First-principles data

| Formula | Symmetry | Theory | Result |
|---|---|---|---|
| Y8Co5C12 | C2/m, No. 12 | PBE | cell volume V 702.5 Å³; number of atoms in the cell 50 |
| GeSi5 | P31m, No. 157 | r2SCAN | conventional cell volume 245.8 Å³; number of formula units Z 2; volume per atom 20.48 Å³ |
| K2Y2NpSe6 | C2/m, No. 12 | r²SCAN+rVV10 | volume of the conventional unit cell (Z = 2) 682.9 Å³ |
| Cs3PS3 | R3m, No. 160 | HSE06 | unit cell volume (hexagonal axes, Z = 3) 744.6 Å³; volume per atom 35.46 Å³ |
| LaZrSbO6 | P312 | r2SCAN | cell volume V (Z = 1) 130.9 Å³ |
| CsEuTe2 | P63/mmc, No. 194 | r2SCAN | unit cell volume (8 atoms) 340.8 Å³; volume per atom 42.60 Å³ |
| HfTiAl | P63/mmc, No. 194 | TPSS | conventional cell volume 108.3 Å³; number of atoms in the cell 6 |
| tetragonal perovskite potassium metaniobate | - | OFR2 | cell volume (5 atoms) 64.23 Å³ |
| SnPb6SeTe6 | R3m, No. 160 | PBE | unit cell volume (hexagonal axes) 1438 Å³; number of atoms in the cell 42 |
| TaTi2VSi4 | Pmmm, No. 47 | PBE | unit cell volume (8 atoms) 116.7 Å³; volume per atom 14.59 Å³ |
| ZnPd3P16F48 | F-43m | r²SCAN+rVV10 | conventional cell volume 4232 Å³; number of formula units Z 4 |
| antifluorite dipotassium polonide | - | r2SCAN | volume of the unit cell (Z = 4) 584.6 Å³ |